{"formula": "AlYLaGe", "sg": "Amm2, orthorhombic", "xc": "DFT-r2SCAN", "DOS at the Fermi level [per eV per atom]": 0.53}
{"formula": "PdYSi2", "sg": "Cmcm, orthorhombic", "xc": "DFT-r2SCAN", "Vzz at the Y nucleus [×10²¹ V/m²]": 3.69, "EFG asymmetry parameter η at the Y site": 0.07, "Vzz at the Pd nucleus [×10²¹ V/m²]": -2.69, "EFG asymmetry parameter η at the Pd site": 0.33, "magnitude of CQ(Pd) [MHz]": 42.9, "max. NQR freq. (Pd) [MHz]": 12.6}
{"formula": "Mg6Y5Sr", "sg": "Immm, orthorhombic", "xc": "DFT-r2SCAN", "remark": "metallic, and in good metals electrons carry most of the heat", "Pugh's ratio B/G": 1.71, "vl [km/s]": 4.65, "transverse acoustic velocity [km/s]": 2.66, "average sound velocity [km/s]": 2.96, "T_Debye [K]": 287, "minimum lattice thermal conductivity [W m-1 K-1]": 0.59}
{"formula": "C24H42As2Cl2Pd", "sg": "P-1, triclinic", "xc": "r2SCAN+rVV10", "distance to the convex hull [meV/atom]": 130, "crystal binding energy relative to isolated atoms [eV/atom]": 4.28, "crystal density [g/cc]": 1.67}
{"formula": "AgMg16Sr2", "sg": "R3m, rhombohedral", "xc": "DFT-r2SCAN", "free-carrier plasma frequency [eV]": 3.84, "root-mean-square Fermi velocity [×10⁵ m/s]": 5.56, "product of electrical resistivity ρ and carrier mean free path λ [×10⁻¹⁶ Ω m²]": 20.0, "ωp,min [eV]": 3.47, "maximum plasma frequency [eV]": 4.48, "resistivity × MFP along the best axis [×10⁻¹⁶ Ω m²]": 15.4}
{"formula": "Ta2Co3Zn2", "sg": "R-3m", "xc": "DFT-r2SCAN", "Ta 5d projected DOS at the Fermi level (states/eV per Ta atom)": 0.38, "Co 3d projected DOS at the Fermi level (states/eV per Co atom)": 0.37, "Zn 3d projected DOS at the Fermi level (states/eV per Zn atom)": 0.010}
{"formula": "ScCu4Cd", "sg": "F-43m", "case": "-1.2% biaxial strain in the (110) plane", "xc": "DFT-PBEsol", "lowest q = 0 optical phonon frequency ν_opt (minus sign if imaginary) [cm^-1]": 111.3}
{"formula": "AuAsS", "sg": "Pca21, orthorhombic", "xc": "HSE06+D3", "longest As bond length in the first coordination shell [Å]": 2.478}
{"formula": "TaNa2N2", "sg": "P-3m1, trigonal", "xc": "DFT-PBEsol", "enthalpy of formation [eV/atom]": -0.74}
{"formula": "IrFeSr4O8", "sg": "Cmmm, orthorhombic", "xc": "DFT-r2SCAN", "avg. spin mag. moment per Fe (own + induced) [μ_B]": 6.96}
{"formula": "InMoTi2(001) surface", "sg": "P4/mmm, tetragonal", "xc": "DFT-r2SCAN", "E_surf [J/m^2]": 1.60}
{"formula": "Fr2NaCmCl6", "sg": "Fm-3m", "xc": "DFT-HSE06", "theoretical band-gap energy [eV]": 6.20}
{"formula": "Tl2CeNp2S6", "sg": "C2/m", "xc": "r2SCAN+rVV10", "electron effective mass m* [m_0]": 1.40}
{"formula": "Ni2CaGeN", "sg": "Cmcm, orthorhombic", "xc": "DFT-r2SCAN", "magnetization M [μB per atom]": 0.14}
{"formula": "Ge5Si", "sg": "P-3m1, trigonal", "xc": "r2SCAN+rVV10", "atomic volume [Å³ per atom]": 22.1}
{"formula": "LiMgPtSb", "sg": "F-43m", "xc": "DFT-r2SCAN", "compression modulus [GPa]": 94}